Within DFT (PBEsol), Cu3O (P-31m) is found to have a density of states within about 0.2 eV of the Fermi level of 0.238 states/eV per atom.

Within r2SCAN meta-GGA, Y4GeS3 (R-3m) is found to have a field gradient Vzz (Ge) of 1.12 ×10²¹ V/m², a field gradient's asymmetry (Ge) of 0.00, a quadrupole coupling size (Ge) of 5.29 MHz and a highest NQR line (Ge) of 0.881 MHz.

Within HSE06 hybrid DFT, a hydrogen-for-oxygen substitution in a-Zr18.18Al18.18O63.64 (at.%) (mean over sites, Fermi level at the valence band's top, against H2 molecules and O2 molecules) (remark: this method failed its lab check; a learned potential made the glass) is found to have a formation energy (charge +1) of 1.04 eV.

Within PBEsol+DMFT, RuRhPtAl3 (Amm2) is found to have a largest lasting moment of a d shell in the paramagnet of 0.059 μB, a largest instantaneous moment of a d shell of 1.360 μB and a mass enhancement of the quasiparticles of 1.069.

hexagonal GaN(10-10)/Mg2NF(101) was studied in r²SCAN+rVV10 with HSE06 band edges, where its valence offset (film less substrate) equals 0.252 eV and its conduction offset (film less substrate) equals -0.221 eV.

Within r2SCAN meta-GGA, AlZnY (Pnma) is found to have a plasma frequency of 3.37 eV, a rms Fermi velocity of 4.43 ×10⁵ m/s, a resistivity times mean free path of 21.0 ×10⁻¹⁶ Ω m², a lowest plasma frequency of 2.99 eV, a highest plasma frequency of 3.79 eV and a resistivity times mean free path along best axis of 17.6 ×10⁻¹⁶ Ω m².

Within r2SCAN meta-GGA, the (100) facet of AlFe5Mn2 (P4/mmm) is found to have a surface energy of 2.27 J/m².

Within r²SCAN+rVV10, TeS2 (Pbcn) is found to have an electron density of states mass of 0.39 m_e, an effective density of conduction states at 300 K of 6.1e+18 per cm³, a distance to the next conduction band of 0.46 eV, a hole mass of 0.73 m_e, a hole density of states mass of 0.84 m_e and an effective density of valence states at 300 K of 1.9e+19 per cm³.

Au4Rh (Immm) was studied in SevenNet-l3i5 (machine-learned potential), where its volume equals 17.3 Å³ per atom.

Rh2TaSr (P4/mmm) was studied in r2SCAN meta-GGA, where its states at Fermi level with spin-orbit coupling equals 0.82 per eV per atom.

Within r²SCAN+rVV10, rhombohedral MoS2(0001)/SiGe(110) is found to have a work of separation of 0.29 J/m², a shortest distance across of 3.28 Å and an interface dipole of 0.15 eV.

Within DFT (PBEsol), TeSeO6 (R-3) (+2.4% uniaxial strain along [0001], other dimensions held) is found to have a lowest optical phonon at the zone centre (negative if imaginary) of 198.8 cm⁻¹.

a-Ge34Sb12Te54 was studied in r²SCAN+rVV10 (remark: a learned potential made the glass), where its density equals 5.62 g/cm³.

Within r2SCAN meta-GGA, LaCu6In6 (Immm) is found to have a volume of 18.0 Å³ per atom.

Within r²SCAN with HSE06 band edges, a zirconium self-interstitial in ordered Hf0.25Zr0.75O2 (I-42m) (remark: further charges may be stable) is found to have a unpaired electrons (charge +4) of 0.00, a unpaired electrons (charge +2) of 0.00, a unpaired electrons (charge +1) of 1 and a unpaired electrons (charge 0) of 0.00.

Within r²SCAN+rVV10, VAg2Se4 (P-42m) is found to have a resistivity times mean free path along worst axis of 33.6 ×10⁻¹⁶ Ω m².

C14H13NOS (P21) was studied in r²SCAN+rVV10, where its mean Bader charge (C) equals 0.06 e, its mean Bader charge (H) equals 0.10 e, its mean Bader charge (O) equals -1.16 e, its mean Bader charge (N) equals -1.27 e and its mean Bader charge (S) equals 0.29 e.

ordered Cd0.75Zn0.25Te (R3m) was studied in HSE06 hybrid DFT, where its calculated smallest direct gap equals 1.544 eV.

Pt4YCa (F-43m) was studied in r2SCAN meta-GGA, where its field gradient Vzz (Ca) equals 0.00 ×10²¹ V/m² and its field gradient Vzz (Y) equals 0.00 ×10²¹ V/m².

Within HSE06 hybrid DFT, C20H14F4I2N4O2 (P-1) is found to have a calculated band gap of 4.24 eV.

Within the study of a defect (r²SCAN, against HSE06's band edges), a nitrogen interstitial defect in Sn3In4O12 (P-1) is found to have a defect's formation energy in mid-gap, under the growth that favours it of 3.44 eV and an interstitial's formation energy in mid-gap, from its element of 2.41 eV.

In4PtPd3Ba2 (P-4m2) was studied in r2SCAN meta-GGA, where its states at Fermi level with spin-orbit coupling equals 0.54 per eV per atom.

Within band alignment in G0W0 (on r²SCAN's bands), the (211) surface of RaSr3Ti4O12 (Im-3m) (remark: from the mean of two faces 0.5 eV apart; about 1.7 eV less on a face of like energy) is found to have a surface ionisation energy by G0W0 of 7.10 eV and a surface electron affinity by G0W0 at the most stable face of 3.57 eV.

Within HSE06 with spin–orbit coupling, electrons in YAg2SbS4 (P2/m) is found to have a highest power factor over relaxation time (with a coefficient of at least 100 microvolt per K, 300 K) of 5.5 ×10¹⁰ W/(m K² s) and a highest power factor over relaxation time (with a coefficient of at least 100 microvolt per K, 600 K) of 38 ×10¹⁰ W/(m K² s).

BiInZr6 (Amm2) was studied in r2SCAN meta-GGA, where its elastic constant (C44) equals 41.7 GPa, its elastic constant (C55) equals 31.6 GPa and its elastic constant (C66) equals 57.8 GPa.

Ca2Mn3NiAs4 (P-4m2) was studied in N12, where its spin polarisation near the Fermi level equals -39.93 % and its largest spin moment on one atom equals 3.285 μB.

CuFrF4 (P4/mbm) was studied in r²SCAN with spin–orbit coupling, where its valence spin splitting equals 0.00 meV, its valence spin splitting coefficient α equals 0.00 eV Å, its conduction spin splitting equals 0.00 meV and its conduction spin splitting coefficient α equals 0.00 eV Å.

TiMoGe (Pnma) was studied in r2SCAN meta-GGA, where its lattice constant a equals 6.789 Å, its lattice constant b equals 3.398 Å, its lattice constant c equals 8.224 Å, its density equals 7.579 g/cm³, its mean distance to the nearest neighbour equals 2.567 Å and its shortest distance from Ti to its first shell of neighbours equals 2.645 Å.

Sn2SiSe3S (Cm) (Cm order with 39% unlike pairs) was studied in MACE-MPA-0 (machine-learned potential), where its formation energy equals -0.41 eV per atom.

CaAg2ZnGa (Imm2) was studied in r2SCAN meta-GGA, where its unscreened plasma energy of free electrons equals 6.19 eV, its least unscreened plasma energy over polarisations equals 5.69 eV, its lowest plasmon equals 9.91 eV, its plasmonic quality −ε1/ε2 at 633 nm equals 1.1, its sunlight absorbed by an opaque piece equals 25 % and its daylight through a 10 nm film equals 31 %.

IrMnSrGe2 (I-4m2) was studied in r2SCAN meta-GGA, where its nearest neighbours (Ir–Ge) equals 2.49 Å, its nearest neighbours (Mn–Ge) equals 2.49 Å and its nearest neighbours (Sr–Ge) equals 3.25 Å.

Within r2SCAN meta-GGA, Ru2FeTa3 (Cmmm) is found to have a field gradient Vzz (Fe) of 1.34 ×10²¹ V/m² and a field gradient's asymmetry (Fe) of 0.05.